We ran r²SCAN on cubic NiRuSnZn (space group #216) and found that its n(Ni 3d) per atom summed over filled states is 9.0, its nickel 3d band centre (filled states only, Fermi level at zero) is -2.12 eV, its n(Ru 4d) per atom summed over filled states is 7.9, its ruthenium 4d band centre (filled states only, Fermi level at zero) is -2.43 eV, its n(Zn 3d) per atom summed over filled states is 10 and its zinc 3d band centre (filled states only, Fermi level at zero) is -7.73 eV. When tetragonal Al9Ru5Y2 (space group #139) is calculated with r²SCAN, the n(Y 4d) per atom summed over filled states is 2.4, the yttrium 4d band centre (filled states only, Fermi level at zero) is -2.74 eV, the n(Ru 4d) per atom summed over filled states is 7.6, the ruthenium 4d band centre (filled states only, Fermi level at zero) is -2.67 eV, the n(Al 3p) per atom summed over filled states is 2.1 and the aluminum 3p band centre (filled states only, Fermi level at zero) is -3.67 eV. We ran r²SCAN on Ta2CoRhGe2 (space group Pm) and found that its n(Ge 4s) per atom summed over filled states is 1.4, its centroid of the occupied Ge 4s PDOS (E_VBM = 0) is -9.00 eV, its n(Ge 4p) per atom summed over filled states is 3.1 and its centroid of the occupied Ge 4p PDOS (E_VBM = 0) is -3.07 eV. We ran r²SCAN+rVV10 on In2TaNb2S6 (space group R32) and found that its n(In 5s) per atom summed over filled states is 1.6, its indium 5s band centre (filled states only, Fermi level at zero) is -3.74 eV, its n(In 5p) per atom summed over filled states is 1.2, its n(Ta 5d) per atom summed over filled states is 3.9, its n(Nb 4d) per atom summed over filled states is 4.2 and its n(S 3p) per atom summed over filled states is 4.4. We ran r²SCAN+rVV10 on triclinic C2H5Cd2N5O8S2 (space group #2) and found that its n(N 2p) per atom summed over filled states is 3.9, its centroid of the occupied N 2p PDOS (E_VBM = 0) is -5.80 eV, its n(H 1s) per atom summed over filled states is 0.5, its centroid of the occupied H 1s PDOS (E_VBM = 0) is -8.56 eV, its n(S 3p) per atom summed over filled states is 1.2 and its centroid of the occupied S 3p PDOS (E_VBM = 0) is -7.65 eV. We ran r²SCAN on monoclinic InPd8Pt2 (space group #12) and found that its n(In 5p) per atom summed over filled states is 1.9 and its indium 5p band centre (filled states only, Fermi level at zero) is -3.70 eV. We ran r²SCAN on NiPd5Zn4 (space group P4/mmm) and found that its n(Ni 3d) per atom summed over filled states is 8.8, its nickel 3d band centre (filled states only, Fermi level at zero) is -1.73 eV, its n(Pd 4d) per atom summed over filled states is 9.5, its palladium 4d band centre (filled states only, Fermi level at zero) is -3.31 eV, its n(Zn 3d) per atom summed over filled states is 10 and its zinc 3d band centre (filled states only, Fermi level at zero) is -7.48 eV. When tetragonal Al4Au3Ba2Cu (space group #115) is calculated with r²SCAN, the n(Ba 5p) per atom summed over filled states is 6.0, the barium 5p band centre (filled states only, Fermi level at zero) is -13.34 eV, the n(Cu 3d) per atom summed over filled states is 9.8, the copper 3d band centre (filled states only, Fermi level at zero) is -3.13 eV, the n(Au 5d) per atom summed over filled states is 9.6 and the gold 5d band centre (filled states only, Fermi level at zero) is -5.22 eV. We ran r²SCAN on tetragonal MgP3Rh4Sr2 (space group #115) and found that its n(Rh 4d) per atom summed over filled states is 8.6, its rhodium 4d band centre (filled states only, Fermi level at zero) is -2.81 eV, its n(P 3p) per atom summed over filled states is 3.8 and its phosphorus 3p band centre (filled states only, Fermi level at zero) is -4.29 eV. We ran r²SCAN on tetragonal BaGa3Ni (space group #107) and found that its n(Ba 5p) per atom summed over filled states is 5.9, its barium 5p band centre (filled states only, Fermi level at zero) is -13.07 eV, its n(Ni 3d) per atom summed over filled states is 8.9, its nickel 3d band centre (filled states only, Fermi level at zero) is -1.53 eV, its n(Ga 4s) per atom summed over filled states is 1.3 and its gallium 4s band centre (filled states only, Fermi level at zero) is -5.85 eV. When monoclinic Au2IrSc8 (space group #12) is calculated with r²SCAN, the n(Sc 3d) per atom summed over filled states is 1.9, the scandium 3d band centre (filled states only, Fermi level at zero) is -1.60 eV, the n(Ir 5d) per atom summed over filled states is 8.1, the iridium 5d band centre (filled states only, Fermi level at zero) is -3.21 eV, the n(Au 5d) per atom summed over filled states is 9.5 and the gold 5d band centre (filled states only, Fermi level at zero) is -5.39 eV. When tetragonal MgPd2Y3 (space group #123) is calculated with r²SCAN, the n(Y 4d) per atom summed over filled states is 2.1, the yttrium 4d band centre (filled states only, Fermi level at zero) is -1.98 eV, the n(Pd 4d) per atom summed over filled states is 9.3 and the palladium 4d band centre (filled states only, Fermi level at zero) is -3.44 eV. We ran r²SCAN on orthorhombic CoNbZr (space group #69) and found that its n(Zr 4d) per atom summed over filled states is 3.2, its zirconium 4d band centre (filled states only, Fermi level at zero) is -1.94 eV, its n(Nb 4d) per atom summed over filled states is 4.3, its niobium 4d band centre (filled states only, Fermi level at zero) is -1.86 eV, its n(Co 3d) per atom summed over filled states is 7.9 and its cobalt 3d band centre (filled states only, Fermi level at zero) is -1.97 eV. We ran r²SCAN on trigonal BaO6PtPu (space group #163) and found that its n(Ba 5p) per atom summed over filled states is 5.9, its centroid of the occupied Ba 5p PDOS (E_VBM = 0) is -11.20 eV, its n(Pt 5d) per atom summed over filled states is 7.5, its centroid of the occupied Pt 5d PDOS (E_VBM = 0) is -4.17 eV, its n(Pu 6d) per atom summed over filled states is 1.5 and its centroid of the occupied Pu 6d PDOS (E_VBM = 0) is -4.43 eV. When tetragonal As2KRhRu (space group #119) is calculated with r²SCAN, the n(As 4s) per atom summed over filled states is 1.7, the arsenic 4s band centre (filled states only, Fermi level at zero) is -11.40 eV, the n(As 4p) per atom summed over filled states is 3.5 and the arsenic 4p band centre (filled states only, Fermi level at zero) is -3.69 eV. When tetragonal InNi4Sn6 (space group #121) is calculated with r²SCAN, the n(Ni 3d) per atom summed over filled states is 9.0, the nickel 3d band centre (filled states only, Fermi level at zero) is -2.34 eV, the n(In 5s) per atom summed over filled states is 1.4, the indium 5s band centre (filled states only, Fermi level at zero) is -4.61 eV, the n(In 5p) per atom summed over filled states is 1.8 and the indium 5p band centre (filled states only, Fermi level at zero) is -4.59 eV.